With MACE-MPA-0 (machine-learned potential), we obtain for cubic CoCu4Nb (F-43m, #216) a cell volume V (Z = 4) of 303.7 Å³.

Calculations on h-BN-type MgO with PET-OMAD-S (machine-learned potential) yield a cell volume (4 atoms) of 44.52 Å³ and a volume per atom of 11.13 Å³.

With PET-MAD-S 1.6 (machine-learned potential), we obtain for trigonal GaIn2P3 (P3m1, #156) a unit cell volume of 143.3 Å³ and a number of atoms in the cell of 6.

With SCAN, we obtain for B2 AuCd a unit cell volume (Z = 1) of 37.03 Å³ and a volume per atom of 18.51 Å³.

With HSE06, we obtain for monoclinic CsCu3STe (Cm, #8) (remark: doubtful: it relaxed to a cell whose proportions differ from the given one's by over 8%) a unit-cell volume of 387.2 Å³, a number of formula units Z of 2 and a volume per atom of 32.27 Å³.

With LDA, we obtain for triclinic C16H22Br6F2N2Pb (P-1, #2) a volume of the conventional unit cell (49 atoms) of 561.2 Å³.

With PBEsol, we obtain for trigonal GaNi4SbZr2 (P-3m1, #164) a volume of the unit cell (8 atoms) of 118.9 Å³.

With PBEsol, we obtain for monoclinic Cu8LiZn5 (C2/m, #12) a unit-cell volume (28 atoms) of 337.7 Å³.